Simulation summary

GdO4Ru (space group Pca2_1) was studied in HSE06, where its ΔEf equals -1.98 eV atom⁻¹.
Within PBEsol, AsO4V (space group I4_1/a) is found to have a ΔEf of -1.65 eV atom⁻¹.
Cu3In6SnTe13Tl (space group R3) was studied in r2SCAN+rVV10, where its ΔEf equals -0.33 eV atom⁻¹.
AlGeNd (space group I4_1md) was studied in revTPSS, where its ΔEf equals -0.77 eV atom⁻¹.
BrO2SbSr (space group Cmcm) was studied in r2SCAN, where its ΔEf equals -2.21 eV atom⁻¹.
Within r2SCAN, IrRu2Y3 (space group P4/mmm) is found to have a ΔEf of -0.49 eV atom⁻¹.
CoNiPt (space group Imm2) was studied in OFR2, where its ΔEf equals -0.07 eV atom⁻¹.
Within TM, CrRuFe2P4 (space group Pm) (remark: doubtful: it includes the strain energy of another functional's geometry) is found to have a ΔEf of -0.61 eV atom⁻¹.